Calculated properties

ZrRh2Ag (P4/mmm) by r2SCAN => DOS at the Fermi level 0.78 per eV per atom